compound	symmetry	functional	coefficient of the T-linear term in the electronic heat capacity [mJ/(mol K²)]
VMoB2	Pm	PBEsol+DMFT	5.272
orthorhombic PdCo₂PtGe₂	Amm2, #38	PBEsol+DMFT	32.100